At the SevenNet-0 (machine-learned potential) level, MgAl in P2/m shows a cell volume of 118.4 Å³, a number of atoms in the cell of 6 and a volume per atom of 19.74 Å³.

At the r2SCAN+rVV10 level, Zn$_{2}$GeTe$_{4}$ in I$\bar{4}$ shows a cell volume of 414.4 Å³, a number of atoms in the cell of 14 and a volume per atom of 29.60 Å³.

At the DFT (r2SCAN) level, NdTaO4 in P21/c shows a cell volume of 166.6 Å³ and a number of atoms in the cell of 12.

According to DFT (r2SCAN), Ca3ScAl8 in P3m1 has a cell volume (12 atoms) of 244.2 Å³.

According to DFT (r2SCAN), CuCdAlS$_{3}$ in Cm has a cell volume (12 atoms) of 245.5 Å³.

According to PBE+U, Eu2Zn3Ge in Pmc21 has a cell volume (Z = 2) of 276.2 Å³.

According to SevenNet-l3i5 (machine-learned potential), YTeF in P4/nmm has a cell volume (Z = 2) of 129.2 Å³ and a volume per atom of 21.54 Å³.

According to PET-OMAD-S (machine-learned potential), ScInN$_{2}$ in P$\bar{3}$m1 has a cell volume (12 atoms) of 142.2 Å³.

According to PET-OMat-S+D3(BJ) (machine-learned potential), SbSe$_{2}$ in C2/m has a cell volume of 626.6 Å³ and a number of formula units Z of 8.

According to DFT (r2SCAN), Mg2CoPtSb2 in P-4m2 has a cell volume (Z = 1) of 116.5 Å³.

According to PET-MAD-S 1.6 (machine-learned potential), Ba$_{2}$MgIn$_{3}$ in Cm has a cell volume (12 atoms) of 394.3 Å³ and a volume per atom of 32.86 Å³.

At the HISS level, InBr in Fm$\bar{3}$m shows a cell volume (8 atoms) of 294.1 Å³.

At the PET-OMat-S (machine-learned potential) level, Nb$_{2}$Cr$_{2}$CN in P4mm shows a cell volume of 69.48 Å³ and a number of formula units Z of 1.

At the r2SCAN+rVV10 level, Cs$_{2}$Hg$_{2}$GeBr$_{4}$ in I4/mmm shows a cell volume of 592.7 Å³, a number of formula units Z of 2 and a volume per atom of 32.93 Å³.

According to vdW-DF3-opt2, HgSe in C2/m has a cell volume (Z = 4) of 200.4 Å³.

At the DFT (r2SCAN) level, Ca$_{4}$InBi in P4/mmm shows a cell volume (6 atoms) of 220.6 Å³.

According to DFT (PBE), PtZnAl$_{3}$ in P3m1 has a cell volume of 83.05 Å³, a number of atoms in the cell of 5 and a volume per atom of 16.61 Å³.

At the r2SCAN+rVV10 level, Bi8As16O35 in P1 shows a cell volume of 920.4 Å³ and a number of atoms in the cell of 59.

According to DFT (PBEsol), Ba4GaTaO8 in Cmmm has a cell volume of 430.4 Å³ and a number of atoms in the cell of 28.

At the DFT (r2SCAN) level, PdCu$_{4}$Zn$_{4}$ in I4/mmm shows a cell volume (Z = 2) of 229.5 Å³.

According to DFT (r2SCAN), Ba$_{2}$ScNbO$_{6}$ in P4/mmm has a cell volume of 140.7 Å³ and a number of formula units Z of 1.

According to DFT (r2SCAN), CaAg$_{2}$SiSe$_{4}$ in I222 has a cell volume of 391.8 Å³, a number of formula units Z of 2 and a volume per atom of 24.49 Å³.

According to DFT (PBEsol), Ge$_{2}$CuS$_{3}$ in P$\bar{3}$m1 has a cell volume of 100.3 Å³ and a number of atoms in the cell of 6.

According to MACE-MPA-0 (machine-learned potential), CuSn$_{4}$ in Ccce has a cell volume of 492.9 Å³ and a number of atoms in the cell of 20.

At the DFT (r2SCAN) level, Hf$_{4}$CdZn in Cmmm shows a cell volume (12 atoms) of 247.6 Å³ and a volume per atom of 20.63 Å³.

According to DFT (r2SCAN), SrAcVTcO$_{6}$ in P$\bar{1}$ has a cell volume of 249.0 Å³, a number of atoms in the cell of 20 and a volume per atom of 12.45 Å³.

At the r2SCAN+U level, La$_{2}$VO$_{5}$ in P2$_{1}$/c shows a cell volume of 964.5 Å³ and a number of formula units Z of 8.

According to DFT (r2SCAN), RbDyO2 in R-3m has a cell volume (hexagonal axes) of 205.7 Å³, a number of formula units Z of 3 and a volume per atom of 17.14 Å³.

According to PET-OMat-S (machine-learned potential), Ta$_{3}$CN$_{2}$ in Ama2 has a cell volume of 281.8 Å³, a number of formula units Z of 4 and a volume per atom of 11.74 Å³.

At the r2SCAN+rVV10 level, AcSb2 in Cmce shows a cell volume of 800.4 Å³ and a number of formula units Z of 8.

According to DFT (r2SCAN), Bi$_{2}$MgO$_{6}$ in P321 has a cell volume (Z = 3) of 332.1 Å³.

According to SCAN+rVV10, MnCuSe$_{2}$ in P$\bar{4}$m2 has a cell volume of 84.08 Å³ and a number of atoms in the cell of 4.